* Sm2Ti2O5S2 [No. 139], vacancy on the S sublattice (V(S)), growth conditions giving the lowest defect formation energy: r2SCAN with HSE06 band edges (remark: further charges may be stable) E_form (E_F at midgap) -0.14 eV
* As2SeS2 [No. 14], vacancy on the As sublattice (V(As)), 4e site at (0.29, 0.67, 0.98), most favorable growth conditions for the defect: r2SCAN+rVV10 with HSE06 band edges E_form (E_F at midgap) 1.30 eV
* Nd(SO4)(OH) [No. 14], Sm incorporated on the Nd sublattice (Sm(Nd)), growth conditions giving the lowest defect formation energy: r2SCAN with HSE06 band edges (remark: further charges may be stable) E_form (E_F at midgap) 0.06 eV
* Li2ZnSnSe4 [Pc], Sn on Zn's site, in the growth that favours it most: r2SCAN with HSE06 band edges E_form (E_F at midgap) 0.83 eV
* Te2SeO7 [No. 31], O self-interstitial (O(i)), chemical potentials set by the host's decomposition products: r2SCAN+rVV10 with HSE06 band edges (remark: further charges may be stable) E_form (E_F at midgap) 0.94 eV
* YScO3 (yttrium scandium oxide) [No. 73], Zr incorporated on the Y sublattice (Zr(Y)), 8e site at (0, 0.25, 0.04), most favorable growth conditions for the defect: r2SCAN with HSE06 band edges E_form (E_F at midgap) -1.63 eV
* IrSbS [No. 61], N incorporated on the S sublattice (N(S)), growth conditions giving the lowest defect formation energy: r2SCAN with HSE06 band edges E_form (E_F at midgap) 3.14 eV
* rock-salt PbTe [Fm-3m], interstitial H, in the growth that favours it most: r2SCAN+rVV10 with HSE06 band edges E_form (E_F at midgap) 1.82 eV
* K2Mg2AsP [P4mm], Ba on K's site, site 1b at 0.5 0.5 0.28, in the growth that favours it most: r2SCAN+rVV10 with HSE06 band edges E_form (E_F at midgap) -0.02 eV
* CaB4O7 [Pmn21], Si on B's site, site 4b at 0.12 0.67 0.49, in the growth that favours it most: r2SCAN with HSE06 band edges E_form (E_F at midgap) 1.73 eV
* AgCd2AlTe4 (silver cadmium aluminum telluride) [No. 121], Al antisite on the Cd site (Al(Cd)), growth conditions giving the lowest defect formation energy: r2SCAN+rVV10 with HSE06 band edges E_form (E_F at midgap) 0.44 eV
* ZnBe2Se3 (zinc beryllium selenide) [No. 9], Zn antisite on the Be site (Zn(Be)), Wyckoff position 4a at (0.0, 0.25, 0.5), chemical potentials most favourable to the defect: r2SCAN with HSE06 band edges E_form (E_F at midgap) 0.11 eV
* CrVO4-type InPO4 [Cmcm], C on O's site, site 8f at 0 0.25 0.06, in the growth that favours it most: r2SCAN with HSE06 band edges E_form (E_F at midgap) 3.59 eV
* Ag2HgSnSe4 (silver mercury tin selenide) [No. 31], vacancy on the Ag sublattice (V(Ag)), growth conditions giving the lowest defect formation energy: r2SCAN+rVV10 with HSE06 band edges (remark: further charges may be stable) E_form (E_F at midgap) 0.39 eV
* 2H-AlN, Ti incorporated on the Al sublattice (Ti(Al)), growth conditions giving the lowest defect formation energy: r2SCAN with HSE06 band edges E_form (E_F at midgap) 1.16 eV
* Mg3(BO3)2 [No. 58], Cl incorporated on the O sublattice (Cl(O)), Wyck. 8h, x/a = 0.2, y/b = 0.7, z/c = 0.36, allowed chemical potentials that minimize the defect's E_f: r2SCAN with HSE06 band edges E_form (E_F at midgap) 2.47 eV
* Mg2Sn2As3P [C2], P vacancy, in the growth that favours it most: r2SCAN+rVV10 with HSE06 band edges E_form (E_F at midgap) 1.86 eV
* YPtSb [F-43m], Y vacancy, in the growth that favours it most: r2SCAN with HSE06 band edges E_form (E_F at midgap) 1.20 eV
* cubic inverse perovskite Ca3GeO, vacancy on the Ca sublattice (V(Ca)), growth conditions giving the lowest defect formation energy: r2SCAN with HSE06 band edges E_form (E_F at midgap) 0.16 eV
* AgCdInSe3 (silver cadmium indium selenide) [No. 8], In antisite on the Cd site (In(Cd)), growth conditions giving the lowest defect formation energy: r2SCAN+rVV10 with HSE06 band edges E_form (E_F at midgap) -0.01 eV
* CsOH·3H2O [P21/c], Cl on O's site, site 4e at 0.0 0.71 0.1, in the growth that favours it most: r2SCAN+rVV10 with HSE06 band edges E_form (E_F at midgap) 0.93 eV
* La2Pd2O5 [P42/m], interstitial H, in the growth that favours it most: r2SCAN with HSE06 band edges E_form (E_F at midgap) 1.36 eV
* TiSnO3 (titanium tin oxide) [No. 11], O self-interstitial (O(i)), growth conditions giving the lowest defect formation energy: r2SCAN+rVV10 with HSE06 band edges E_form (E_F at midgap) 1.29 eV
* BaMgO2 (barium magnesium oxide) [No. 63], F incorporated on the O sublattice (F(O)), Wyckoff 4c, x = 0, y = 0.69, z = 0.25, in the chemical potential limit that most favors the defect: r2SCAN with HSE06 band edges E_form (E_F at midgap) -0.59 eV
* beta-Ge3N4, O incorporated on the N sublattice (O(N)), 2c site at (1/3, 2/3, 0.25), chemical potentials set by the host's decomposition phases: r2SCAN with HSE06 band edges E_form (E_F at midgap) 0.32 eV
* cubic Y2O3 [No. 206], H incorporated on the O sublattice (H(O)), growth conditions giving the lowest defect formation energy: r2SCAN with HSE06 band edges E_form (E_F at midgap) -1.16 eV
* Al5C3N [P63/mmc], Al vacancy, site 4f at 1/3 2/3 0.05, in the growth that favours it most: r2SCAN with HSE06 band edges E_form (E_F at midgap) 3.30 eV
* GaAlP2 (gallium aluminum phosphide) [No. 160], Si incorporated on the Al sublattice (Si(Al)), growth conditions giving the lowest defect formation energy: r2SCAN with HSE06 band edges E_form (E_F at midgap) 0.04 eV
* tetradymite-type Bi2Te2Se [R-3m], F on Se's site, in the growth that favours it most: r2SCAN+rVV10 with HSE06 band edges (remark: further charges may be stable) E_form (E_F at midgap) 0.78 eV
* YZnPO [No. 166], O antisite on the P site (O(P)), growth conditions giving the lowest defect formation energy: r2SCAN with HSE06 band edges (remark: further charges may be stable) E_form (E_F at midgap) 1.16 eV
* Na2AuSb (sodium gold antimonide) [No. 63], Sn incorporated on the Sb sublattice (Sn(Sb)), growth conditions giving the lowest defect formation energy: r2SCAN+rVV10 with HSE06 band edges E_form (E_F at midgap) 0.68 eV
* TeO3 [R-3c], S on O's site, in equilibrium with the phases into which the crystal would decompose: r2SCAN with HSE06 band edges (remark: further charges may be stable) E_form (E_F at midgap) 5.63 eV